Calculated properties

Task: estimate the GGA-PBEsol result for Cd2MgSe2Te in Imm2, #44.
Answer: E_form -0.7 eV per atom

Task: estimate the r²SCAN result for NaBa4F10 in C2/m, #12.
Answer: smallest fluorine–fluorine separation d_min 1.96 Å, Na–F nearest-neighbor distance 2.20 Å and Ba–F nearest-neighbor distance 2.65 Å

Q: What does r²SCAN+U give for K2Zr2O5 in Pnna, #52?
A: The net magnetization is 0.0 Bohr magnetons per atom.

Task: estimate the r²SCAN+rVV10 result for the (33-1) surface plane of Mg3TeSe2 in Cc, #9 (Mg termination above Mg2TeSe2 and, on the other side, Mg2TeSe2 termination above Mg).
Answer: surface energy averaged over both terminations 0.57 J m-2 and isotropic part of the mean tensile surface stress 0.2 N/m

Task: estimate the r²SCAN result for Ir-193 Mossbauer data on La4IrSn8 in Pmm2, #25.
Answer: Ir isomer shift δ (vs. Ir metal) -0.35 mm/s

Q: What does HSE06 with spin–orbit coupling give for negative charge carriers (e⁻) in Ba2ZnO3 in C2/c, #15?
A: The Seebeck coefficient at 600 K and a carrier concentration of 1e+18 cm⁻³ is -465 μV K⁻¹, the Seebeck coefficient at 600 K and a carrier concentration of 1e+19 cm⁻³ is -271 μV K⁻¹ and the Seebeck coefficient at 600 K and a carrier concentration of 1e+20 cm⁻³ is -106 μV K⁻¹.

Q: What does HSE give for Sr substituting for Hf next to La substituting for Hf (SrHf–LaHf) in ordered Hf0.5Zr0.5O2 in Pc, #7 (an ordered alloy) (remark: the host may rearrange around La_Hf–Sr_Hf(+2); shallow levels aren't counted)?
A: The max. stable charge state is 2 e.

Q: What does HSE06 with spin–orbit coupling give for electrons in GeO2 in C2?
A: The Seebeck coefficient at 900 K and a carrier concentration of 1e+18 cm⁻³ is -542 μV K⁻¹, the Seebeck coefficient at 900 K and a carrier concentration of 1e+19 cm⁻³ is -345 μV K⁻¹ and the Seebeck coefficient at 900 K and a carrier concentration of 1e+20 cm⁻³ is -162 μV K⁻¹.

Task: estimate the r²SCAN-L result for the (110) surface plane of In2GaAs3 in C2221, #20 (17.0 Å film).
Answer: surface electron affinity χ 3.8 eV

Task: estimate the r²SCAN result for Li2AuGe in F-43m.
Answer: Li–Au nearest-neighbor distance 2.67 Å, Li–Ge nearest-neighbor distance 2.67 Å and smallest lithium–lithium separation d_min 2.67 Å

Task: estimate the r²SCAN+rVV10 result for Cd3Te2Se in Cc, #9 (remark: without LO-TO splitting).
Answer: top zone-centre optical mode 181 cm-1

Task: estimate the r²SCAN result for Mg8RhSn2 in Immm, #71.
Answer: Mg–Rh nearest-neighbor distance 2.59 Å, smallest magnesium–magnesium separation d_min 2.97 Å and Mg–Sn nearest-neighbor distance 2.98 Å

Q: What does r²SCAN+rVV10 give for an Y2SiO5(10-1) [C2/c]/CuRhO2(10-14) [R-3m] stack?
A: The shortest nearest-neighbour distance across the interface is 1.67 Å.

Q: What does r²SCAN give for Sr2ZnIn3 in Pmm2?
A: The maximum ρλ over the transport axes is 41.0 ×10⁻¹⁶ Ω m².

Task: estimate the r²SCAN with spin–orbit coupling result for Ag2HgSiO4 in Fmm2, #42 (remark: The undoped crystal's own electrons and holes change the coefficient by 10 μV/K or more up to 10²⁰ per cm³ at 300 K, up to 10²¹ at 600 K and up to 10²¹ at 900 K, and the second set's often at heavier doping and lower temperature too. Those values, of which some even have their sign reversed, hang on the gap, and on giving electrons and holes the same relaxation time. r2SCAN usually makes a gap too narrow. HSE06 gives these bands a gap of 1.09 eV).
Answer: intrinsic a-axis conductivity normalised by the relaxation time τ at 300 K 0.67 ×10¹⁸ per Ω m s, intrinsic a-axis conductivity normalised by the relaxation time τ at 600 K 2.7 ×10¹⁸ per Ω m s, intrinsic a-axis conductivity normalised by the relaxation time τ at 900 K 5.5 ×10¹⁸ per Ω m s, undoped electrical conductivity over relaxation time along the b axis at 300 K 1.3 ×10¹⁸ per Ω m s, undoped electrical conductivity over relaxation time along the b axis at 600 K 5.2 ×10¹⁸ per Ω m s and undoped electrical conductivity over relaxation time along the b axis at 900 K 11 ×10¹⁸ per Ω m s

Q: What does HSE give for the (10-10) surface of Sr2Cu3Al6 in P-62m (6.7 Å film)?
A: The theoretical bandgap energy is 0.0 eV.

Task: estimate the HSE06 with spin–orbit coupling result for the GaAsP (P content 56.25%)/AlP heterojunction, pseudomorphic on GaP(110).
Answer: conduction band offset ΔE_c (positive if lower in GaAs0.4375P0.5625) -0.509 eV, valence band offset ΔE_v (positive if lower in AlP) 0.960 eV, theoretical band gap of GaAs0.4375P0.5625 1.74 eV and theoretical band gap of AlP 2.19 eV

Q: What does r²SCAN give for NbVW4Mo2 in P-4m2, #115?
A: The density of electronic states at ε_F is 0.42 per eV per atom.

Q: What does r²SCAN give for Ca4TiN4 in P-1?
A: The effective electron mass at 30° to the a* axis is 0.45 m_0, the conduction-band effective mass 29° off the ac-plane normal is 0.59 m_0 and the m_e* at 37° from c is 0.86 m_0.

Q: What does MGGAC give for MoGeO2 in C2/m?
A: The mean Fermi velocity ⟨v_F⟩ is 6.588 10⁵ m/s.

Q: What does r²SCAN+rVV10 give for C16H11Cl2CuN3O2 in P-1?
A: The energy above the convex hull is 270 meV atom⁻¹, the cohesive energy is 5.18 eV per atom and the density is 1.85 g/cm^3.

Task: estimate the PBEsol+D3(BJ) result for calcium thioaluminate (CaAl2S4) in R-3m, #166.
Answer: minimum optical phonon frequency ω_min at the Γ point (imaginary modes negative) 47.48 cm-1

Task: estimate the HSE result for CsHF in C2/m, #12 (at 3 GPa).
Answer: theoretical bandgap energy 7.3 eV

Q: What does r²SCAN+rVV10 give for BaAu2Bi2 in P21/m, #11?
A: The maximum ρλ over the transport axes is 89.1 ×10⁻¹⁶ Ω m².